DFT results

With r²SCAN, we obtain for SSb$_{2}$Se$_{2}$ in Cc, monoclinic (remark: doubtful: it relaxed to a cell whose proportions differ from the given one's by over 8%) a unit cell volume of 682.7 Å³ and a number of atoms in the cell of 20. Calculations on HfVW in Imma, orthorhombic with LDA yield a unit cell volume (Z = 4) of 196.3 Å³.